DFT results

Crystal & Symmetry & measured & Functional & Remark & Result \\
\hline
TiNb(PO$_{4}$)$_{3}$ & R3c, rhombohedral & - & r2SCAN & - & electronic permittivity 3.51; ionic permittivity 9.10; refractive index 1.87; birefringence 0.049; reflectance below the gap 0.092; electronic polarisability 25.7 Å³ per formula unit \\
ZnCr$_{2}$SnO$_{6}$ & R3, rhombohedral & - & HSE06 & - & electronic permittivity 4.60; refractive index 2.14; birefringence 0.024; reflectance below the gap 0.133; electronic polarisability 13.7 Å³ per formula unit \\
KZr$_{2}$(AsO$_{4}$)$_{3}$ & R$\bar{3}$c, rhombohedral & - & HSE06 & - & electronic permittivity 2.85; refractive index 1.69; birefringence 0.010; reflectance below the gap 0.065; electronic polarisability 26.8 Å³ per formula unit \\
Lu$_{2}$O$_{2}$(O$_{2}$) & C2/m, monoclinic & - & r2SCAN & - & electronic permittivity 3.97; ionic permittivity 6.63; refractive index 1.99; birefringence 0.162; reflectance below the gap 0.110; electronic polarisability 8.63 Å³ per formula unit \\
RbNbO(SO$_{4}$)$_{2}$ & Pnma, orthorhombic & - & HSE06 & - & electronic permittivity 2.59; refractive index 1.61; birefringence 0.121; reflectance below the gap 0.054; electronic polarisability 16.3 Å³ per formula unit \\
La$_{2}$ZnZrO$_{6}$ & R$\bar{3}$, rhombohedral & - & r2SCAN & has imaginary modes & electronic permittivity 4.69; refractive index 2.17; birefringence 0.117; reflectance below the gap 0.136; electronic polarisability 17.5 Å³ per formula unit; highest polar longitudinal frequency 651 cm-1 \\
MgSb2O6 & P42/mnm & refractive index = 1.885 (bystromite, at 589 nm) & r2SCAN & - & electronic permittivity 3.82; ionic permittivity 6.18; refractive index 1.96; birefringence 0.080; reflectance below the gap 0.105; electronic polarisability 11.7 Å³ per formula unit \\
BaAu$_{2}$GeTe$_{2}$S$_{2}$ & C2, monoclinic & - & r2SCAN and r2SCAN+rVV10 & - & electronic permittivity 7.94; refractive index 2.82; birefringence 0.384; reflectance below the gap 0.227; electronic polarisability 38.8 Å³ per formula unit; highest polar longitudinal frequency 370 cm-1 \\
CaCrTi(PO$_{4}$)$_{3}$ & R3c, rhombohedral & - & HSE06 & - & electronic permittivity 3.10; refractive index 1.76; birefringence 0.023; reflectance below the gap 0.076; electronic polarisability 22.4 Å³ per formula unit \\
NiPSe$_{3}$ & C2/m, monoclinic & - & r2SCAN+rVV10 and PBEsol+U & - & electronic permittivity 10.6; ionic permittivity 1.13; refractive index 3.26; birefringence 1.193; reflectance below the gap 0.282; electronic polarisability 19.6 Å³ per formula unit \\
YAs$_{3}$O$_{9}$ & Cc, monoclinic & - & r2SCAN & - & electronic permittivity 2.77; ionic permittivity 3.87; refractive index 1.66; birefringence 0.034; reflectance below the gap 0.062; electronic polarisability 18.7 Å³ per formula unit \\
Sr$_{2}$MoO$_{5}$ & C2/m, monoclinic & - & HSE06 & - & electronic permittivity 3.06; refractive index 1.75; birefringence 0.043; reflectance below the gap 0.074; electronic polarisability 13.4 Å³ per formula unit \\
ZnTeO$_{4}$ & Pbcn, orthorhombic & - & HSE06 & - & electronic permittivity 4.05; refractive index 2.01; birefringence 0.036; reflectance below the gap 0.113; electronic polarisability 8.10 Å³ per formula unit \\
orthorhombic KNbO$_{3}$ & - & electronic permittivity = 4.5 (single crystal, at 1060 nm, square of refractive index at 1.06 um), refractive index = 2.3, size of the birefringence = 0.1789 (orthorhombic, single crystal, at 532 nm) & r2SCAN & has imaginary modes & electronic permittivity 4.89; refractive index 2.21; birefringence 0.178; reflectance below the gap 0.142; electronic polarisability 8.78 Å³ per formula unit; highest polar longitudinal frequency 826 cm-1 \\
wurtzite-stannite Li$_{2}$CdGeS$_{4}$ & - & - & r2SCAN & - & electronic permittivity 4.54; ionic permittivity 2.91; refractive index 2.13; birefringence 0.117; reflectance below the gap 0.131; electronic polarisability 22.1 Å³ per formula unit \\
Ca$_{3}$Sb$_{2}$ & Pnma, orthorhombic & - & r2SCAN and r2SCAN+rVV10 & - & electronic permittivity 8.93; ionic permittivity 7.53; refractive index 2.99; birefringence 0.082; reflectance below the gap 0.249; electronic polarisability 27.6 Å³ per formula unit \\